r²SCAN predicts that Zn<sub>5</sub>TeSe<sub>4</sub> (space group I-4m2, no. 119) (at 600 K) has a phonon frequency below which 50% of the heat is carried of 40 1/cm and a phonon frequency below which 90% of the heat is carried of 98 1/cm.

MACE-MPA-0 (machine-learned potential) gives RuNb<sub>2</sub> (space group P-3m1, no. 164) a lowest optical-branch frequency at the BZ center (negative for an imaginary mode) of 143.9 1/cm.

In the lab, SnCaS3 (orthorhombic, Pnma) shows a band gap of 1.72 eV (film). HSE06 gives SnCaS<sub>3</sub> (space group Cmcm, no. 63) a calculated direct gap E<sub>g</sub>,dir of 1.465 eV.

r²SCAN predicts that Sn<sub>2</sub>TiCa<sub>2</sub>O<sub>8</sub> (space group C2/m, no. 12) has a nearest-neighbour Ti–O distance of 1.97 Å, a nearest-neighbour Sn–O distance of 2.04 Å and a nearest-neighbour Ca–O distance of 2.30 Å.

r²SCAN gives AlInPd<sub>4</sub>La<sub>2</sub> (space group P-3m1, no. 164) a second-order elastic constant C<sub>11</sub> of 148 GPa, a second-order elastic constant C<sub>12</sub> of 80.8 GPa, a second-order elastic constant C<sub>13</sub> of 60.4 GPa, a second-order elastic constant C<sub>33</sub> of 109 GPa, a second-order elastic constant C<sub>44</sub> of 28.4 GPa and a second-order elastic constant C<sub>14</sub> of 3.4 GPa.

r²SCAN predicts that Sn<sub>3</sub>Ga<sub>3</sub>Sc<sub>2</sub> (space group Pmmm, no. 47) has an absorptive part of the interband relative permittivity at 0.5 eV of 78, an absorptive part of the interband relative permittivity at 0.75 eV of 67, an absorptive part of the interband relative permittivity at 1 eV of 56, an absorptive part of the interband relative permittivity at 1.25 eV of 44, an absorptive part of the interband relative permittivity at 1.5 eV of 39 and an absorptive part of the interband relative permittivity at 2 eV of 28.

HSE06 + SOC predicts that In0.375Ga0.625As0.5625P0.4375/GaAs on GaAs(001) has a barrier height for electrons going from In<sub>0.375</sub>Ga<sub>0.625</sub>As<sub>0.5625</sub>P<sub>0.4375</sub> to GaAs of 0.076 eV, a barrier height for holes going from In<sub>0.375</sub>Ga<sub>0.625</sub>As<sub>0.5625</sub>P<sub>0.4375</sub> to GaAs of -0.092 eV, a calculated energy gap of In<sub>0.375</sub>Ga<sub>0.625</sub>As<sub>0.5625</sub>P<sub>0.4375</sub> of 1.321 eV and a calculated energy gap of GaAs of 1.304 eV.

r²SCAN predicts that Sr2LaBiO6 (space group P21/c) has a second-order elastic constant C<sub>46</sub> of 6.0 GPa.

r²SCAN predicts that a statistically disordered mixed crystal of Gd<sub>x</sub>Y<sub>1−x</sub>VO<sub>4</sub> (x = 0.625) (space group I4<sub>1</sub>/amd, no. 141) has a ρ of 5.02 g/cm3 and a V/V<sub>Vegard</sub> − 1 of 0.0 %.

r2SCAN+rVV10 predicts that Sn-119 Mossbauer data on Sn<sub>2</sub>Sr<sub>6</sub>NSe (space group Fm-3m, no. 225) has a Sn Mössbauer shift δ (w.r.t. CaSnO<sub>3</sub> or SnO<sub>2</sub>) of 1.93 mm/s and a ΔE<sub>Q</sub>(Sn) of 0.00 mm/s.

r2SCAN+U gives FrCoTiOF5 (space group Imma) a F 2p electron count per atom (filled states) of 5.7 and a band center ε_2p − E<sub>VBM</sub> of occupied F states of -4.12 eV.

r2SCAN+rVV10 gives hole self-trapping in ZnHgSe<sub>2</sub> (space group I-42d, no. 122) (remark: no self-trapped carrier was found) a self-trapping energy of 0.00 eV.

r²SCAN gives Al<sub>2</sub>Ca<sub>5</sub>Ge<sub>2</sub>N<sub>8</sub> (space group Pbcn, no. 60) a nearest-neighbour Ge–N distance of 1.80 Å, a nearest-neighbour Al–N distance of 1.84 Å and a nearest-neighbour Ca–N distance of 2.34 Å.

r²SCAN gives Ni<sub>2</sub>BaP<sub>2</sub> (space group I4/mmm, no. 139) a real part of the dielectric function at 633 nm of -0.66 and an Im(ε) at 633 nm of 5.5.

r2SCAN+U predicts that YCr4Cm3O12 (space group Pm) has a mean atoms-in-molecules (AIM) charge on Y of 2.24 e, a mean atoms-in-molecules (AIM) charge on Cr of 1.85 e, an average Bader charge of Cm of 2.11 e and a mean atoms-in-molecules (AIM) charge on O of -1.33 e.

r²SCAN gives HfAs (space group Fm-3m, no. 225) a calculated band gap E<sub>g</sub> of 0.00 eV.

PBEsol+DMFT at 600 K with a fixed double counting, paramagnetic gives Pd<sub>2</sub>V (space group Pnma, no. 62) (double counting: fixed, bands: pbesol, kelvin: 600) a DMFT bandgap E<sub>g</sub> in the PM phase of 0.0 eV, a DMFT mass enhancement of 2.40, a linear specific-heat coefficient γ (DMFT, per f.u.) of 23.5 mJ/(mol K²), a largest long-time local moment (z component, paramagnetic DMFT) of 1.50 μB and a largest equal-time local moment along one axis in DMFT of 2.39 μB.

r²SCAN predicts that AgPt<sub>8</sub>Rh<sub>2</sub> (space group C2/m, no. 12) has a Rh 4d electron count per atom (filled states) of 8.1, a centroid of the occupied Rh 4d PDOS (E<sub>F</sub> = 0) of -2.80 eV, a Pt 5d electron count per atom (filled states) of 8.9, a centroid of the occupied Pt 5d PDOS (E<sub>F</sub> = 0) of -3.35 eV, an Ag 4d electron count per atom (filled states) of 9.8 and a centroid of the occupied Ag 4d PDOS (E<sub>F</sub> = 0) of -4.51 eV.

HSE06 predicts that conduction-band electrons in half-Heusler NiDySb has a S at carrier concentration 1e+18 cm⁻³ and T = 600 K of -99 uV/K, a S at carrier concentration 1e+19 cm⁻³ and T = 600 K of -432 uV/K, a S at carrier concentration 1e+20 cm⁻³ and T = 600 K of -264 uV/K and a S at carrier concentration 1e+21 cm⁻³ and T = 600 K of -91 uV/K.

r²SCAN predicts that a P dopant on a C site (P<sub>C</sub>) in Sc<sub>5</sub>C (space group R-3m, no. 166) (1 in 4) has a mean density of states in a window of roughly ±0.4 eV centred on E<sub>F</sub> of 1.265 states/eV per atom.

GGA-PBEsol gives GaAlAg<sub>2</sub>S<sub>4</sub> (space group P3m1, no. 156) (1 + 1 superlattice) an E<sub>form</sub> of -0.58 eV atom⁻¹.

rVV10 predicts that CH<sub>8</sub>N<sub>4</sub>O<sub>4</sub>Se (space group P-1, no. 2) (remark: without LO-TO splitting) has a highest optical phonon frequency at Γ of 3418 1/cm.

r²SCAN predicts that Al<sub>2</sub>Pt<sub>9</sub>Fe (space group P4/mmm, no. 123) has an incompressibility of 249 GPa.

r²SCAN gives Ca2CuGe2 (space group C2/m) a total magnetic moment per atom of 0.00 μB/atom.

r²SCAN gives InZnAgY (space group F-43m, no. 216) a mean atoms-in-molecules (AIM) charge on Y of 1.57 e, a mean atoms-in-molecules (AIM) charge on Ag of -0.86 e, a mean atoms-in-molecules (AIM) charge on Zn of -0.53 e and a mean atoms-in-molecules (AIM) charge on In of -0.18 e.

r²SCAN gives AlNiTb (space group P-62m, no. 189) (remark: metallic, and in good metals electrons carry most of the heat) a carrier thermal conductivity at 300 K according to the Wiedemann–Franz law of 16 W/mK, a Pugh's ratio B/G of 2.48, a speed of longitudinal sound waves of 4.47 km/s, a transverse elastic wave velocity v<sub>t</sub> of 2.29 km/s, a Debye-averaged speed of sound of 2.57 km/s, a θ<sub>D</sub> of 292 K and a κ<sub>min</sub> of 0.73 W/mK.

HSE06 gives antisite Li on the Nb sublattice (Li<sub>Nb</sub>) in NbLi<sub>3</sub>O<sub>4</sub> (space group P2/c, no. 13) (remark: further charges may be stable) a (0/2+) thermodynamic transition level above the valence band edge of 1.08 eV, a (0/2+) thermodynamic transition level below the conduction band edge of 4.40 eV, a (-/0) thermodynamic transition level above the valence band edge of 1.88 eV, a (-/0) thermodynamic transition level below the conduction band edge of 3.60 eV, a (2-/-) thermodynamic transition level above the valence band edge of 2.26 eV and a (2-/-) thermodynamic transition level below the conduction band edge of 3.22 eV.

r2SCAN+rVV10 predicts that ZrO<sub>2</sub>-TiO<sub>2</sub> glass (molar ratio 70:30) (remark: a learned potential made the glass) has a Cahill-Pohl minimum thermal conductivity at 300 K of 1.1 W/mK, a κ<sub>min</sub> (Cahill-Pohl, high-T limit) of 1.4 W/mK, a longitudinal sound velocity of 6.37 km/s and a transverse sound speed c<sub>T</sub> of 3.27 km/s.

r²SCAN predicts that InPt<sub>3</sub>La<sub>2</sub>Ge<sub>4</sub> (space group P-4m2, no. 115) has an incompressibility of 117 GPa.

r²SCAN gives Nd<sub>2</sub>CN<sub>2</sub>S<sub>2</sub> (space group C2/m, no. 12) a nearest-neighbour C–N distance of 1.23 Å, a nearest-neighbour Nd–N distance of 2.62 Å and a nearest-neighbour Nd–S distance of 2.83 Å.

r2SCAN+rVV10 gives La<sub>5</sub>SbP<sub>4</sub> (space group C2/m, no. 12) a second-order elastic constant C<sub>46</sub> of -14.9 GPa.

HSE06 predicts that NaCd2MoF8 (space group Cmmm) has a largest sphere-integrated Mo moment magnitude of 1.76 μB.